Computed values

Crystal & Space group & Functional & Result \\
\hline
LaCeH₂Se₂ & P-6m2 & r2SCAN & unit cell volume 116.6 Å³; number of atoms in the cell 6 \\
iron platinum silicide (FePtSi₄) & R-3m & PET-OMat-S (machine-learned potential) & unit cell volume (hexagonal axes) 260.7 Å³; number of atoms in the cell 18 \\
vanadium niobium oxide (VNbO₄) & P2/c & MACE-MPA-0 (machine-learned potential) & unit cell volume 138.3 Å³; number of formula units Z 2 \\
IrPd4Cu9Ga2 & Cmmm & r2SCAN & unit cell volume 412.5 Å³; number of formula units Z 2 \\
TiSi₃C₄ & R3m & PET-OMAD-S (machine-learned potential) & unit cell volume (hexagonal axes, Z = 3) 263.6 Å³ \\
intermetallic Sc₂MgCu₃ & P-3m1 & r2SCAN & unit cell volume (12 atoms) 196.2 Å³ \\
Nb8Ru3Cu5 & P4mm & PBEsol & unit cell volume 241.2 Å³; number of formula units Z 1; volume per atom 15.07 Å³ \\
Gd2NF3 & P-4m2 & r2SCAN & unit cell volume (6 atoms) 86.16 Å³ \\
Zr2Ru3PdSi3 & Amm2 & r2SCAN & unit cell volume (18 atoms) 273.1 Å³ \\
silver chromium diselenide (AgCrSe₂) & R-3m & r2SCAN & unit cell volume (hexagonal axes, Z = 3) 238.6 Å³ \\
MgSnF4 & C2 & r2SCAN+rVV10 & unit cell volume 329.0 Å³; number of formula units Z 4; volume per atom 13.71 Å³ \\
lanthanum bismuth aluminum oxide (LaBiAl₂O₆) & I-42m & r2SCAN & unit cell volume 216.0 Å³; number of atoms in the cell 20 \\
strontium copper oxide (SrCu₂O₄) & Fmmm & r2SCAN & unit cell volume (28 atoms) 389.5 Å³ \\
Li₂N₃Br & P4/mbm & PBEsol & unit cell volume 172.1 Å³; number of atoms in the cell 12 \\
Cd₂Zn₃STe₄ & R3m & r2SCAN & unit cell volume (hexagonal axes) 877.5 Å³; number of formula units Z 3; volume per atom 29.25 Å³ \\
Sr₂O₅I & C2 & HSE06 & unit cell volume 293.8 Å³; number of atoms in the cell 16 \\
ScAsTe & Pnma & optB86b-vdW & unit cell volume 265.3 Å³; number of formula units Z 4 \\
intermetallic AgCu₄NiSn₂ & Pm & PBEsol & unit cell volume 114.9 Å³; number of formula units Z 1 \\
ZnHgSSe & P3m1 & PBE & unit cell volume 101.0 Å³; number of formula units Z 1 \\
CaNiIn2 & Cmcm & r2SCAN & unit cell volume (16 atoms) 341.0 Å³ \\
hafnium titanium carbide (HfTi₂C₂) & R-3m & PBEsol & unit cell volume (hexagonal axes) 192.4 Å³; number of formula units Z 3 \\
LuAsO3 & R-3 & PBE & unit cell volume (hexagonal axes) 571.2 Å³; number of formula units Z 6 \\
NaCuTe2 & I-4m2 & r2SCAN+rVV10 & unit cell volume 211.8 Å³; number of formula units Z 2; volume per atom 26.47 Å³ \\
intermetallic AgCuIn & Cm & PBEsol & unit cell volume (24 atoms) 393.5 Å³ \\